[r2SCAN] LiGaH4 [Pnma]: magnetic moment = 0.00 μB/atom
[r2SCAN] monoclinic Ho2IrGe [No. 11]: formation energy = -0.98 eV/atom
[r2SCAN] amorphous Si–N–O (40 at.% Si, 40 at.% N and 20 at.% O), V_N, site-averaged (remark: the same calculation in HSE06 failed its lab check in oxides; a learned potential made the glass): transition level above valence band (+1/0) = 1.96 eV, transition level above valence band (0/-1) = 2.46 eV, transition level above valence band (+1/-1) = 2.21 eV
[r2SCAN] hexagonal Mg15Zr [No. 187]: wavelength (dip in reflectance) = 550 nm, reflectance (dip in reflectance) = 77 %
[r2SCAN] orthorhombic HgPdIr2O6 [No. 65]: volume = 11.8 Å³/atom
[r2SCAN with HSE06's shift] amorphous Al0.48Si0.24B0.19Zr0.09O1.665 (remark: a learned potential made the glass): calculated Tauc gap = 5.621 eV, refractive index at 633 nm = 1.643
[HSE06] monoclinic Tl2YBiS4 [No. 10]: formation energy = -1.03 eV/atom
[r2SCAN+rVV10] rock-salt NdTe(100)/TiSi2(111) [Fddd] interface: work of separation = 1.28 J/m², shortest distance across = 2.90 Å, contact potential = -1.26 eV
[MACE-MPA-0 (machine-learned potential)] NiAuAgIn2 [P3m1], (11-20) surface, 4.4 Å film: surface energy = 0.67 J/m2
[r2SCAN] orthorhombic Mo2Ir5Pd [No. 38]: volume = 14.4 Å³/atom
[PET-OMat-S (machine-learned potential)] trigonal Ge7C9 [No. 156]: shear modulus (Hill average) = 125.7 GPa, Young's modulus (Hill average) = 299.2 GPa, elastic constant C11 = 358.0 GPa, elastic constant C12 = 92.39 GPa, elastic constant C13 = 27.65 GPa, elastic constant C33 = 439.0 GPa
[MACE-MPA-0 (machine-learned potential)] ZrInGa2 [I-4m2]: lowest optical phonon at the zone centre (negative if imaginary) = 78.56 cm⁻¹